At the HSE06+D3 level, phosphorus trifluoride (Cm, no. 8) shows a magnetic moment of 0.00 μB per formula unit.
According to LDA, MnRh₂S₄ (Fd3̄m, no. 227) has a magnetic moment of 0.00 μB per formula unit.
At the PBEsol level, MnCu₄Hg₅ (P4/mmm, no. 123) (remark: another spin order may be lower) shows a magnetic moment of 3.75 μB per formula unit.
According to r2SCAN+rVV10, YRhIn (P6̄2m, no. 189) has a magnetic moment of 0.00 μB per formula unit.
At the r²SCAN level, Pd5CuZn3 (I4mm) shows a magnetic moment of 0.00 μB per formula unit.
According to r2SCAN+rVV10, orthorhombic barium germanate has a magnetic moment of 0.00 μB per formula unit.
According to HSE06, La2Ti2O7 (Cmc21) has a magnetic moment of 0.00 μB per formula unit.
According to LDA, Fe₃NiB₂ (Fmm2, no. 42) has a magnetic moment of 6.27 μB per formula unit.
At the r2SCAN+rVV10 level, CsLaThGeS2 (P3m1) shows a magnetic moment of 0.00 μB per formula unit.
At the r²SCAN level, Co3Ni2Rh (P-62m) shows a magnetic moment of 8.00 μB per formula unit.
At the PBE level, Co₂NiCu (I4/mmm, no. 139) (remark: another spin order may be lower) shows a magnetic moment of 3.89 μB per formula unit.
According to r2SCAN+rVV10, ZnInAsSe (R3m, no. 160) has a magnetic moment of 0.00 μB per formula unit.
At the r2SCAN+U level, Cu₃MnO₄ (P4̄3m, no. 215) shows a magnetic moment of 2.0 μB per formula unit.
At the MS-B86bl level, FePt₃Ni₄ (Immm, no. 71) shows a magnetic moment of 7.56 μB per formula unit.
According to BLYP, IrCo₃CuAl₃ (P4mm, no. 99) (remark: another spin order may be lower) has a magnetic moment of 3.50 μB per formula unit.
According to r2SCAN+rVV10, GdYBi₁₆As₆Te₁₈ (P1, no. 1) (remark: the magnetic order is undecided) has a magnetic moment of 7.00 μB per formula unit.
At the HSE06 level, CsOsBr6 (R-3m) (remark: another spin order may be lower) shows a magnetic moment of 3.00 μB per formula unit.
At the r²SCAN level, Ag₂Mg₂SiO₅ (P2₁/m, no. 11) shows a magnetic moment of 0.00 μB per formula unit.
At the PBE level, PbGeO3 (Pm-3m) shows a magnetic moment of 0.00 μB per formula unit.
According to PBE, Cs5GdO4 (I-4) has a magnetic moment of 7.0 μB per formula unit.
At the r²SCAN level, Nb₆Mn₆ZnGaSi₄ (P6̄2m, no. 189) shows a magnetic moment of 17.12 μB per formula unit.
At the HSEsol level, LaZn₃Sb₃ (R3̄, no. 148) shows a magnetic moment of 0.00 μB per formula unit.
At the optB86b-vdW level, Ba(BrO3)2 (Cm) shows a magnetic moment of 0.00 μB per formula unit.
At the PBE level, CsBa₂TaW₂O₈N₂ (P4/mmm, no. 123) shows a magnetic moment of 0.00 μB per formula unit.